Tungsten incorporated on the indium site (W_In) in InGaZnO4 glass (site average, Fermi energy at the valence-band edge, relative to body-centred cubic tungsten and tetragonal indium) was studied in r²SCAN (remark: the same calculation in HSE06 failed its lab check; a learned potential made the glass; only 2 of 6 sites gave a value), where its defect formation energy (q = +1) equals -1.39 eV.